Simulation summary

Compound & Symmetry & Theory & Remark & Total magnetic moment per formula unit [μB] \\
\hline
L10 iron platinum & No. 123 & r2SCAN & - & 3.6 \\
Ca2PtTe2Cl4 & P-3m1 & vdW-DF3-opt2 & - & 0.00 \\
trigonal barium zinc fluoride (BaZn₂F₆) & No. 162 & r2SCAN & - & 0.00 \\
HfBe2C2 & P-3m1 & r2SCAN & - & 0.00 \\
cubic intermetallic MnZn & No. 221 & RPBE & not the ground state & 3.09 \\
cubic intermetallic PtCd₄ & No. 229 & r2SCAN & - & 0.00 \\
Zr3TiMn8 & P1 & r2SCAN & - & 0.00 \\
orthorhombic cesium mercury germanide (Cs₂HgGe₄) & No. 59 & r2SCAN+rVV10 & - & 0.00 \\
cubic intermetallic Gd₃Ga & No. 221 & r2SCAN & - & 23.22 \\
(SF3)(BF4) & P31c & r2SCAN+rVV10 & - & 0.00 \\
VSSe & P3m1 & HSE06+D3(BJ) & - & 1.00 \\
tetragonal indium orthovanadate (InVO₄) & No. 141 & r2SCAN & - & 0.00 \\
tetragonal intermetallic Li₂Cu₃ & No. 139 & r2SCAN+rVV10 & - & 0.00 \\
orthorhombic Pd₄Hf₃Ge₂As₂ & No. 71 & r2SCAN & - & 0.00 \\
monoclinic N₂O₉S₂ & No. 15 & r2SCAN+rVV10 & - & 0.00 \\
Mn2Ni3 & I4/mmm & r2SCAN & not the ground state & 9.97 \\
monoclinic indium osmium vanadium oxide (In₇OsV₈O₃₂) & No. 12 & HSE06 & the magnetic order is undecided & 1.00 \\
monoclinic mercury plutonium fluoride (Hg₂PuF₈) & No. 5 & r2SCAN & the magnetic order is undecided & 4.00 \\
EuGa2 & Cmmm & r2SCAN & - & 7.1 \\
monoclinic ZnBe₃Po₂Te₂ & No. 6 & r2SCAN+rVV10 & - & 0.00 \\
rock-salt europous oxide & - & LDA & - & 6.83 \\
hexagonal titanium beryllium silicide (TiBeSi) & No. 194 & PBE & - & 0.00 \\
In2CrMo5S6 & Pm & r2SCAN+rVV10 & - & 0.00 \\
monoclinic KH₃Cu₂S₂O₁₀ & No. 12 & PBEsol & other calculations of this phase find no net moment & 2.00 \\